Calculated properties

At the r2SCAN+rVV10 level, K2TeAt4 (I4/mmm, tetragonal) shows a V_zz(At) of 112 ×10²¹ V/m² and a (V_xx − V_yy)/V_zz at the At site of 0.20.
According to r²SCAN, Ta2FeB2 (P4/mbm, tetragonal) has a V_zz(Ta) of -5.40 ×10²¹ V/m², a (V_xx − V_yy)/V_zz at the Ta site of 0.49, a size of the Ta NMR quadrupolar coupling C_Q of 414 MHz, a maximum tantalum nuclear quadrupole resonance (NQR) frequency of 86.5 MHz, a V_zz(Fe) of -0.69 ×10²¹ V/m² and a (V_xx − V_yy)/V_zz at the Fe site of 0.00.
At the r²SCAN level, YScPd4Sn2 (R-3m, rhombohedral) shows a V_zz(Y) of -2.41 ×10²¹ V/m², a (V_xx − V_yy)/V_zz at the Y site of 0.00, a V_zz(Sc) of -1.06 ×10²¹ V/m², a (V_xx − V_yy)/V_zz at the Sc site of 0.00, a size of the Sc NMR quadrupolar coupling C_Q of 5.61 MHz and a maximum scandium nuclear quadrupole resonance (NQR) frequency of 1.20 MHz.
At the r²SCAN level, YPd3As2 (P-3m1, trigonal) shows a V_zz(Y) of -0.54 ×10²¹ V/m², a (V_xx − V_yy)/V_zz at the Y site of 0.00, a V_zz(As) of 1.21 ×10²¹ V/m², a (V_xx − V_yy)/V_zz at the As site of 0.00, a size of the As NMR quadrupolar coupling C_Q of 9.11 MHz and a maximum arsenic nuclear quadrupole resonance (NQR) frequency of 4.56 MHz.
At the r²SCAN level, Na2Ra2UO2S4 (P-1, triclinic) shows a V_zz(U) of 21.6 ×10²¹ V/m², a (V_xx − V_yy)/V_zz at the U site of 0.08, a V_zz(O) of 1.15 ×10²¹ V/m², a (V_xx − V_yy)/V_zz at the O site of 0.51, a size of the O NMR quadrupolar coupling C_Q of 0.711 MHz and a maximum oxygen nuclear quadrupole resonance (NQR) frequency of 0.204 MHz.
At the r²SCAN level, Zn2GeF6 (P-31m, trigonal) shows a V_zz(Zn) of 1.31 ×10²¹ V/m², a (V_xx − V_yy)/V_zz at the Zn site of 0.00, a size of the Zn NMR quadrupolar coupling C_Q of 3.86 MHz, a maximum zinc nuclear quadrupole resonance (NQR) frequency of 1.16 MHz, a V_zz(Ge) of -0.23 ×10²¹ V/m² and a (V_xx − V_yy)/V_zz at the Ge site of 0.00.
According to r2SCAN+rVV10, Cs3K2CuP2 (R-3m, rhombohedral) has a V_zz(K) of 0.31 ×10²¹ V/m², a (V_xx − V_yy)/V_zz at the K site of 0.00, a size of the K NMR quadrupolar coupling C_Q of 0.445 MHz, a maximum potassium nuclear quadrupole resonance (NQR) frequency of 0.222 MHz, a V_zz(Cu) of -11.5 ×10²¹ V/m² and a (V_xx − V_yy)/V_zz at the Cu site of 0.00.
According to r²SCAN, BaSr4Co2N4 (P4/ncc, tetragonal) has a V_zz(Ba) of 25.6 ×10²¹ V/m², a (V_xx − V_yy)/V_zz at the Ba site of 0.00, a size of the Ba NMR quadrupolar coupling C_Q of 146 MHz, a maximum barium nuclear quadrupole resonance (NQR) frequency of 73.2 MHz, a V_zz(Sr) of -7.18 ×10²¹ V/m² and a (V_xx − V_yy)/V_zz at the Sr site of 0.53.